First-principles data

Formula & Space group & Method & Result \\
\hline
MgZn$_{4}$Te$_{5}$ & P3m1 & HSEsol & unit cell volume 579.2 Å³; number of formula units Z 2 \\
BeCl2 & P3121 & PBE & unit cell volume 196.9 Å³; number of formula units Z 3 \\
RbCoTe$_{2}$ & P$\bar{1}$ & r2SCAN+rVV10 & unit cell volume (8 atoms) 255.9 Å³ \\
double perovskite Ba₂CoWO₆ & - & HSE06 & unit cell volume 532.8 Å³; number of formula units Z 4 \\
Ca₂LaYZn₂ & #6 & SevenNet-0 (machine-learned potential) & unit cell volume (6 atoms) 176.1 Å³ \\
ZrVAl$_{2}$ & P4/mmm & r²SCAN & unit cell volume (Z = 1) 66.36 Å³ \\
W$_{2}$PtNi & Pmmm & PBE & unit cell volume 58.42 Å³; number of formula units Z 1 \\
CaPdO$_{3}$ & P6$_{3}$22 & SCAN+rVV10 & unit cell volume (10 atoms) 134.4 Å³ \\